DFT (r2SCAN) run on RuNi3Ge2 (Pmc21) finished: conventional cell volume (Z = 2) = 147.6 Å³
DFT (r2SCAN) run on Ti2Ta5 (No. 12) finished: unit cell volume (Z = 2) = 249.5 Å³
DFT-PBEsol run on Si3GeSn2 (No. 44) finished: cell volume V (Z = 2) = 298.9 Å³
DFT (LDA) run on TiNbC2 (No. 123) finished: conventional cell volume (Z = 1) = 41.33 Å³, volume per atom = 10.33 Å³
optB88-vdW run on GaAl3P3Sb (No. 8) finished: volume of the conventional unit cell = 367.0 Å³, number of formula units Z = 2, volume per atom = 22.94 Å³
r2SCAN+rVV10 run on Ba2AgCuP2 (No. 187) finished: conventional cell volume = 147.0 Å³, number of atoms in the cell = 6
DFT (r2SCAN) run on CsNaPH (P3m1) finished: volume of the unit cell = 110.2 Å³, number of atoms in the cell = 4
r2SCAN+rVV10 run on Ba6P2BrCl3 (No. 12) finished: unit cell volume = 809.3 Å³, number of atoms in the cell = 24, volume per atom = 33.72 Å³
DFT (r2SCAN) run on Zn3Se2S (No. 44) finished: volume of the conventional unit cell (Z = 2) = 259.5 Å³
r2SCAN+U run on Cs8Cr3TeO16 (No. 6) finished: cell volume V (Z = 1) = 614.6 Å³
SCAN run on Ba3Lu2Ag2O5Te2 (No. 139) finished: unit cell volume = 576.5 Å³, number of atoms in the cell = 28
DFT-PBEsol run on ScInSi2O7 (C2/c) finished: conventional cell volume (Z = 4) = 518.6 Å³
DFT (r2SCAN) run on Ti6Co5Ir (No. 71) finished: unit cell volume = 327.7 Å³, number of atoms in the cell = 24, volume per atom = 13.65 Å³
DFT-PBEsol run on Zr2InN (No. 160) finished: unit cell volume (hexagonal axes) = 204.8 Å³, number of atoms in the cell = 12
hybrid DFT (HSE06) run on HfZrHg2 (P4mm) finished: volume of the conventional unit cell = 85.98 Å³, number of atoms in the cell = 4
DFT (r2SCAN) run on Li2MgGe3 (No. 10) finished: unit cell volume = 100.7 Å³, number of formula units Z = 1